BaIrAl$_{6}$ (P4/mmm) by r²SCAN -> reflection dip wavelength λ$_{dip}$ 440 nm, dip reflectance 46 %
orthorhombic lanthanum tantalate by r²SCAN -> formation energy -3.52 eV atom⁻¹
Ac2FeIrO8 (P-1) by HSE -> theoretical band gap E$_{g}$ 1.32 eV
Li$_{4}$AlSbO$_{6}$ (C2) by r²SCAN -> mean atomic volume 8.9 A^3/atom
IrAsS (Pca21) by r²SCAN -> maximum phonon wavenumber 399 1/cm, average phonon frequency ⟨ω⟩ 249 1/cm, Debye temperature from the mean phonon frequency 478 K, widest phononic band gap 17 1/cm, ZPVE 46.4 meV per atom, c$_{v}$ at 298 K 0.219 kJ/(kg K)
CaIn$_{3}$Zn (I4mm) by SevenNet-0 (machine-learned potential) -> minimum optical phonon frequency ω$_{min}$ at the Γ point (imaginary modes negative) 28.35 1/cm
tundrite Na$_{2}$Ce$_{2}$TiSiO$_{6}$(CO$_{3}$)$_{2}$ by r²SCAN+U -> μ$_{0M}$ 0.096 T
Ti$_{2}$TaC$_{3}$ (Pnma) by r²SCAN -> crystallographic density D$_{x}$ 8.25 g/cm³, decomposition energy ΔE$_{d}$ (compound minus competing phases) -2 meV per atom, E$_{coh}$ 7.64 eV atom⁻¹, DOS(E$_{F}$) 0.25 per eV per atom